Crystal, Symmetry, Theory, Result
Sb3BO6, P21, HSE06, volume of the unit cell (40 atoms) 885.2 Å³
HfZrCo2Zn, C2, BEEF-vdW, volume of the conventional unit cell 158.4 Å³; number of formula units Z 2
BaPtWO6, P312, r2SCAN+D3(BJ), volume of the unit cell (Z = 1) 137.1 Å³; volume per atom 15.23 Å³
Ag2ZnGeS2Te2, Fmm2, PET-OMAD-S (machine-learned potential), volume of the unit cell (Z = 4) 801.3 Å³
RuAsTe, P21/c, r2SCAN, cell volume V (12 atoms) 238.9 Å³; volume per atom 19.91 Å³
ZrTaSb, I4/mmm, r2SCAN, cell volume V 253.0 Å³; number of atoms in the cell 12
Sr2ZnPBi, P21/m, N12, unit-cell volume 302.0 Å³; number of atoms in the cell 10
SnGeSb4Te8, Pm, SevenNet-l3i5+D3(BJ) (machine-learned potential), volume of the unit cell 432.3 Å³; number of formula units Z 1; volume per atom 30.88 Å³
chalcopyrite-type zinc germanium phosphide, -, LDA, cell volume (16 atoms) 306.8 Å³; volume per atom 19.18 Å³
PtCu2Al, P4/mmm, MS-B86bl, volume of the conventional unit cell 51.61 Å³; number of formula units Z 1
A-type scandium oxide, -, PBEsol, unit cell volume (Z = 1) 54.03 Å³
Hg3BeSe2Te2, R3m, HSE12, unit cell volume (hexagonal axes) 698.0 Å³; number of formula units Z 3
Ca3Ag2Zn7, R-3m, PBEsol, unit cell volume (hexagonal axes) 665.1 Å³; number of atoms in the cell 36; volume per atom 18.48 Å³
GdCdAsO, P4/nmm, MACE-MPA-0 (machine-learned potential), conventional cell volume (Z = 2) 154.9 Å³
MnAuSe2, P63/mmc, r2SCAN, unit cell volume (8 atoms) 187.0 Å³; volume per atom 23.37 Å³
SrCa4La3, Im-3m, r2SCAN, unit cell volume 670.5 Å³; number of formula units Z 2